Calculated properties

crystal  space group  case  theory  result  lab value
γ-magnesium silver antimonide  -  -  PBE  crystal density 5.94 g cm⁻³; energy relative to the most stable decomposition products -19 meV per atom; cohesive energy of the solid 2.48 eV per atom; DOS(E_F) 0.17 per eV per atom  -
RbHgCl  P4/nmm  -  r²SCAN+rVV10  crystal density 5.55 g cm⁻³; energy relative to the most stable decomposition products 109 meV per atom; cohesive energy of the solid 2.37 eV per atom; DOS(E_F) 0.07 per eV per atom  -
KIrSe₂  No. 166  -  r²SCAN+rVV10  crystal density 7.19 g cm⁻³; cohesive energy of the solid 4.24 eV per atom  -
Nb₂Ni₃Ge  No. 194  -  r2SCAN  crystal density 9.04 g cm⁻³; energy relative to the most stable decomposition products 26 meV per atom; cohesive energy of the solid 5.50 eV per atom; DOS(E_F) 0.52 per eV per atom  -
Cs₂HfSe₃  No. 63  spin-restricted  PBE  crystal density 4.89 g cm⁻³; cohesive energy of the solid 4.01 eV per atom  -
ZnC₂PH₆F  No. 14  -  r²SCAN+rVV10  crystal density 2.11 g cm⁻³; energy relative to the most stable decomposition products 66 meV per atom; cohesive energy of the solid 3.74 eV per atom  -
SnTa₂O₆  No. 15  -  r2SCAN  crystal density 8.19 g cm⁻³; energy relative to the most stable decomposition products -31 meV per atom; cohesive energy of the solid 6.73 eV per atom  -
Pd₈Pt  No. 139  -  PBE  crystal density 12.60 g cm⁻³; energy relative to the most stable decomposition products 5 meV per atom; cohesive energy of the solid 3.93 eV per atom; DOS(E_F) 2.38 per eV per atom  -
Ag₂WSe₄  No. 82  -  r²SCAN+rVV10  crystal density 6.63 g cm⁻³; cohesive energy of the solid 3.83 eV per atom  -
LiFeTe₂  No. 122  -  r²SCAN+rVV10  crystal density 4.58 g cm⁻³; energy relative to the most stable decomposition products 90 meV per atom; cohesive energy of the solid 3.31 eV per atom  -
SmCu₂Si₂  No. 139  -  PBEsol  crystal density 7.08 g cm⁻³; DOS(E_F) 0.25 per eV per atom  -
YbHfTa2Ge2  P4mm  -  r2SCAN  crystal density 12.18 g cm⁻³; cohesive energy of the solid 5.87 eV per atom; DOS(E_F) 1.093 per eV per atom  -
Na₆O(SO₃)(SO₄)  No. 160  -  r2SCAN  crystal density 2.48 g cm⁻³; energy relative to the most stable decomposition products 51 meV per atom; cohesive energy of the solid 3.98 eV per atom  -
PtO2  P63mc  -  optB86b-vdW  crystal density 10.49 g cm⁻³; energy relative to the most stable decomposition products 49 meV per atom  PtO2 (P-3m1): density 10.2 g/cm³
Hf4ON4  I4/m  -  r2SCAN  crystal density 11.74 g cm⁻³; energy relative to the most stable decomposition products 76 meV per atom; cohesive energy of the solid 7.42 eV per atom; DOS(E_F) 0.20 per eV per atom  -
NbP  P63/mmc  -  r2SCAN  crystal density 6.44 g cm⁻³; energy relative to the most stable decomposition products 73 meV per atom; cohesive energy of the solid 5.94 eV per atom; DOS(E_F) 0.48 per eV per atom  NbP (tetragonal, I41md): density 6.5 g/cm³ (298 K)
Ta₂BC  No. 63  -  r2SCAN  crystal density 14.11 g cm⁻³; energy relative to the most stable decomposition products 46 meV per atom; cohesive energy of the solid 8.17 eV per atom; DOS(E_F) 0.33 per eV per atom  -
V₃Sn  No. 63  -  r2SCAN  crystal density 7.28 g cm⁻³; energy relative to the most stable decomposition products 33 meV per atom; cohesive energy of the solid 4.43 eV per atom; DOS(E_F) 0.77 per eV per atom  -
CoIrBe₂  No. 225  -  r2SCAN  crystal density 11.33 g cm⁻³; cohesive energy of the solid 5.28 eV per atom  -
cobalt phosphoselenide  No. 43  -  PBEsol  crystal density 6.47 g cm⁻³; DOS(E_F) 0.04 per eV per atom  CoPSe (pyrite-type derivative, Pa-3): density 6.29 g/cm³ (298 K, high-pressure modification, X-ray density)
BaBr₂·2H₂O  No. 107  -  r2SCAN  crystal density 3.47 g cm⁻³; cohesive energy of the solid 3.72 eV per atom  BaBr2(H2O)2 (C2/c): density 3.85 g/cm³ (297 K)
SrCoO₂  No. 122  -  r²SCAN+U  crystal density 5.26 g cm⁻³  -
YSi3  I4/mmm  -  r2SCAN  crystal density 4.07 g cm⁻³; energy relative to the most stable decomposition products 161 meV per atom; cohesive energy of the solid 4.85 eV per atom; DOS(E_F) 0.34 per eV per atom  -
BaIn₂Se₄  No. 125  -  r2SCAN  crystal density 5.07 g cm⁻³; energy relative to the most stable decomposition products 18 meV per atom; cohesive energy of the solid 3.67 eV per atom  -